crystal; symmetry; functional; remark; result
BaSrCu2Si2; P-3m1; r²SCAN+SOC; -; "unit cell volume 142.9 Å³; number of formula units Z 1; volume per atom 23.82 Å³"
ScGa17O18(AsO4)6; No. 1; r²SCANh; -; unit cell volume (66 atoms) 761.6 Å³
GeIrF6; No. 148; r²SCAN; -; unit cell volume (hexagonal axes, Z = 3) 308.3 Å³
InGaN2; No. 160; PET-OMat-S (machine-learned potential); -; "volume of the conventional unit cell (hexagonal axes) 333.8 Å³; number of atoms in the cell 24"
cubic perovskite SrZrO3; -; r²SCAN; -; "volume of the conventional unit cell 71.50 Å³; number of formula units Z 1"
MgYLu; No. 5; GGA-PBEsol; -; "cell volume V (12 atoms) 327.1 Å³; volume per atom 27.26 Å³"
Al4P3Sb; No. 121; GGA-PBEsol; -; "volume of the unit cell 357.4 Å³; number of formula units Z 2"
HgBe2S3; No. 186; RPBE; -; unit cell volume (Z = 2) 219.2 Å³
Au2SeS4; P21/m; r²SCAN; -; "cell volume V 353.9 Å³; number of formula units Z 2; volume per atom 25.28 Å³"
Cd2SeS; No. 160; SevenNet-0 (machine-learned potential); -; "cell volume (hexagonal axes) 337.1 Å³; number of formula units Z 3"
CaMg2Tl4Al2; No. 12; MACE-MPA-0 (machine-learned potential); -; "cell volume V 463.1 Å³; number of formula units Z 2"
CsRb3Cl4; Im-3m; vdW-DF-cx; -; "unit cell volume 479.8 Å³; number of atoms in the cell 16; volume per atom 29.99 Å³"
Nb2AsP; No. 44; GGA-PBEsol; -; "cell volume V 130.9 Å³; number of atoms in the cell 8; volume per atom 16.36 Å³"
YCrF6; No. 148; HSE; -; "volume of the unit cell (hexagonal axes) 405.6 Å³; number of atoms in the cell 24"
NaZnCdGaO4; No. 82; WC; doubtful: it relaxed to a cell whose proportions differ from the given one's by over 8%; "unit cell volume 212.0 Å³; number of formula units Z 2"
klockmannite CuSe; No. 194; PET-OMAD-S (machine-learned potential); -; "unit cell volume 232.4 Å³; number of atoms in the cell 12"